First-principles data

Formula; Symmetry; Method; Result
MgCu2P2; P-3m1; r2SCAN; "distance to the convex hull 95 meV/atom; atomisation energy per atom 3.52 eV per atom; N(E_F) 0.46 per eV per atom; bare electronic specific heat coefficient γ 5.45 mJ/(mol K²); D_calc 4.53 g/cm³"
YRhIr2Ga4; R-3m; r2SCAN; "distance to the convex hull 84 meV/atom; atomisation energy per atom 5.08 eV per atom; N(E_F) 0.34 per eV per atom; bare electronic specific heat coefficient γ 6.40 mJ/(mol K²); D_calc 10.88 g/cm³; ΔE_f with SOC -0.674 eV per atom"
TiTa5Fe6; Immm; r2SCAN; "distance to the convex hull 42 meV/atom; atomisation energy per atom 6.12 eV per atom; N(E_F) 0.61 per eV per atom; bare electronic specific heat coefficient γ 17.4 mJ/(mol K²); D_calc 12.57 g/cm³; ΔE_f with SOC -0.088 eV per atom"
YMoRu; Imma; r2SCAN; "distance to the convex hull 78 meV/atom; atomisation energy per atom 5.50 eV per atom; N(E_F) 0.87 per eV per atom; bare electronic specific heat coefficient γ 6.15 mJ/(mol K²); D_calc 8.49 g/cm³"
YPt2Al; Pnma; r2SCAN; "distance to the convex hull 40 meV/atom; atomisation energy per atom 6.01 eV per atom; N(E_F) 0.50 per eV per atom; bare electronic specific heat coefficient γ 4.72 mJ/(mol K²); D_calc 11.55 g/cm³; ΔE_f with SOC -1.215 eV per atom"
DyCu6O8Cl; Fm-3m; r2SCAN; "distance to the convex hull 0.0 meV/atom; N(E_F) 0.11 per eV per atom; bare electronic specific heat coefficient γ 4.2 mJ/(mol K²); D_calc 6.08 g/cm³; total magnetization excluding 4f moments 2 μB per formula unit"
vanadium ditelluride (VTe2); P-6m2; r²SCAN+rVV10; "distance to the convex hull 138 meV/atom; atomisation energy per atom 3.72 eV per atom; N(E_F) 0.19 per eV per atom; bare electronic specific heat coefficient γ 1.35 mJ/(mol K²); D_calc 6.52 g/cm³; ΔE_f with SOC -0.404 eV per atom"
SrAg6Sn6; Immm; r2SCAN; "distance to the convex hull 71 meV/atom; atomisation energy per atom 3.04 eV per atom; N(E_F) 0.31 per eV per atom; bare electronic specific heat coefficient γ 9.6 mJ/(mol K²); D_calc 8.18 g/cm³; ΔE_f with SOC -0.072 eV per atom"
V9Mo2; C2/m; r2SCAN; "distance to the convex hull 10 meV/atom; atomisation energy per atom 4.90 eV per atom; N(E_F) 1.28 per eV per atom; bare electronic specific heat coefficient γ 33.2 mJ/(mol K²); D_calc 7.19 g/cm³"
Ca2Ni2RhGe2; Pmma; r2SCAN; "distance to the convex hull 39 meV/atom; atomisation energy per atom 4.39 eV per atom; N(E_F) 0.49 per eV per atom; bare electronic specific heat coefficient γ 8.12 mJ/(mol K²); D_calc 5.74 g/cm³"
Ba2Pd6GaGe; C2/m; r2SCAN; "distance to the convex hull 33 meV/atom; atomisation energy per atom 4.20 eV per atom; N(E_F) 0.36 per eV per atom; bare electronic specific heat coefficient γ 8.6 mJ/(mol K²); D_calc 8.03 g/cm³"
CrCo7; Fm-3m; r2SCAN; "distance to the convex hull 128 meV/atom; atomisation energy per atom 4.44 eV per atom; N(E_F) 0.94 per eV per atom; bare electronic specific heat coefficient γ 17.76 mJ/(mol K²); D_calc 8.70 g/cm³"
Cu6Au5Ge; Immm; r2SCAN; "distance to the convex hull 34 meV/atom; atomisation energy per atom 3.71 eV per atom; N(E_F) 0.27 per eV per atom; bare electronic specific heat coefficient γ 7.7 mJ/(mol K²); D_calc 13.85 g/cm³; ΔE_f with SOC -0.021 eV per atom"
Ba3InAlSi2; Imm2; r2SCAN; "distance to the convex hull 31 meV/atom; atomisation energy per atom 3.55 eV per atom; N(E_F) 0.39 per eV per atom; bare electronic specific heat coefficient γ 6.51 mJ/(mol K²); D_calc 4.41 g/cm³"
CePdSbH; P3m1; r2SCAN; "distance to the convex hull 0.0 meV/atom; atomisation energy per atom 4.17 eV per atom; N(E_F) 0.44 per eV per atom; bare electronic specific heat coefficient γ 4.12 mJ/(mol K²); D_calc 8.11 g/cm³; ΔE_f with SOC -0.925 eV per atom"
MgFe2B6; Immm; r2SCAN; "distance to the convex hull 63 meV/atom; atomisation energy per atom 5.51 eV per atom; N(E_F) 0.12 per eV per atom; bare electronic specific heat coefficient γ 2.61 mJ/(mol K²); D_calc 4.39 g/cm³"
PdNb3S6; P6322; r2SCAN; "distance to the convex hull 5 meV/atom; atomisation energy per atom 5.25 eV per atom; N(E_F) 0.71 per eV per atom; bare electronic specific heat coefficient γ 16.8 mJ/(mol K²); D_calc 5.28 g/cm³"
Zr5MnRu4; P4/mmm; r2SCAN; "distance to the convex hull 32 meV/atom; atomisation energy per atom 6.26 eV per atom; N(E_F) 0.51 per eV per atom; bare electronic specific heat coefficient γ 12.0 mJ/(mol K²); D_calc 8.65 g/cm³"
Ca2Pt6Ge; C2/m; r2SCAN; "distance to the convex hull 19 meV/atom; atomisation energy per atom 5.49 eV per atom; N(E_F) 0.33 per eV per atom; bare electronic specific heat coefficient γ 7.02 mJ/(mol K²); D_calc 13.55 g/cm³; ΔE_f with SOC -0.771 eV per atom"
Nb2Mo8Mn; C2/m; r2SCAN; "distance to the convex hull 66 meV/atom; atomisation energy per atom 5.56 eV per atom; N(E_F) 0.66 per eV per atom; bare electronic specific heat coefficient γ 17.2 mJ/(mol K²); D_calc 9.63 g/cm³"
platinum hexafluoride (PtF6); Pnma; r²SCAN+rVV10; "distance to the convex hull 0.0 meV/atom; atomisation energy per atom 2.88 eV per atom; N(E_F) 0.88 per eV per atom; bare electronic specific heat coefficient γ 14.63 mJ/(mol K²); D_calc 5.77 g/cm³; ΔE_f with SOC -1.296 eV per atom"
Sn4Sb2P; R-3m; r²SCAN+rVV10; "distance to the convex hull 24 meV/atom; atomisation energy per atom 3.29 eV per atom; N(E_F) 0.30 per eV per atom; bare electronic specific heat coefficient γ 4.97 mJ/(mol K²); D_calc 6.58 g/cm³; ΔE_f with SOC 0.003 eV per atom"
Ca7Bi3N2; I4/mmm; r²SCAN+rVV10; "distance to the convex hull 29 meV/atom; atomisation energy per atom 3.90 eV per atom; N(E_F) 0.27 per eV per atom; bare electronic specific heat coefficient γ 7.6 mJ/(mol K²); D_calc 5.14 g/cm³; ΔE_f with SOC -1.168 eV per atom"
Ba12Pd6Ag; Im-3; r2SCAN; "distance to the convex hull 44 meV/atom; atomisation energy per atom 3.13 eV per atom; N(E_F) 0.48 per eV per atom; bare electronic specific heat coefficient γ 21.7 mJ/(mol K²); D_calc 5.22 g/cm³"
Y2Pd3Si2; C2/m; r2SCAN; "distance to the convex hull 77 meV/atom; atomisation energy per atom 5.22 eV per atom; N(E_F) 0.49 per eV per atom; bare electronic specific heat coefficient γ 8.12 mJ/(mol K²); D_calc 7.26 g/cm³"
CaCuSn4; Cmcm; r2SCAN; "distance to the convex hull 86 meV/atom; atomisation energy per atom 3.36 eV per atom; N(E_F) 0.44 per eV per atom; bare electronic specific heat coefficient γ 6.24 mJ/(mol K²); D_calc 6.39 g/cm³; ΔE_f with SOC -0.190 eV per atom"
Pd5ZnSi; P4/mmm; r2SCAN; "distance to the convex hull 45 meV/atom; atomisation energy per atom 4.31 eV per atom; N(E_F) 0.36 per eV per atom; bare electronic specific heat coefficient γ 6.02 mJ/(mol K²); D_calc 9.98 g/cm³"
Y6Cu2Au; Immm; r2SCAN; "distance to the convex hull 45 meV/atom; atomisation energy per atom 4.29 eV per atom; N(E_F) 0.81 per eV per atom; bare electronic specific heat coefficient γ 17.28 mJ/(mol K²); D_calc 6.23 g/cm³; ΔE_f with SOC -0.309 eV per atom"
PdPtAg14; Amm2; r2SCAN; "distance to the convex hull 13 meV/atom; atomisation energy per atom 3.14 eV per atom; N(E_F) 0.30 per eV per atom; bare electronic specific heat coefficient γ 11.2 mJ/(mol K²); D_calc 11.09 g/cm³; ΔE_f with SOC -0.016 eV per atom"
Ca2IrAu3Ga4; P-4m2; r2SCAN; "distance to the convex hull 40 meV/atom; atomisation energy per atom 3.91 eV per atom; N(E_F) 0.32 per eV per atom; bare electronic specific heat coefficient γ 7.6 mJ/(mol K²); D_calc 9.81 g/cm³; ΔE_f with SOC -0.633 eV per atom"
Ca16PdAl12; Cm; r2SCAN; "distance to the convex hull 103 meV/atom; atomisation energy per atom 2.99 eV per atom; N(E_F) 0.42 per eV per atom; bare electronic specific heat coefficient γ 28.4 mJ/(mol K²); D_calc 2.26 g/cm³"
YCu2AgP2; P-3m1; r2SCAN; "distance to the convex hull 65 meV/atom; atomisation energy per atom 4.22 eV per atom; N(E_F) 0.08 per eV per atom; bare electronic specific heat coefficient γ 1.20 mJ/(mol K²); D_calc 6.50 g/cm³"